formula & symmetry & functional & result \\
\hline
α-BiNbO₄(010) on top of cubic Si(110) & - & r2SCAN+rVV10 with HSE06 band edges & valence band discontinuity ΔEv (positive if higher in the film) -2.93 eV \\
Ca2NiIrSn2 & Ibam & DFT-r2SCAN & average Ca Bader charge 1.36 e; average Ni Bader charge -0.45 e; average Ir Bader charge -1.27 e; average Sn Bader charge -0.50 e \\
clinopyroxene NaCrGe₂O₆ & - & r2SCAN+U & stiffness coefficient c46 5.3 GPa \\
FeZrTe & F-43m & DFT-r2SCAN & ⟨ħω_LO⟩ 39 meV \\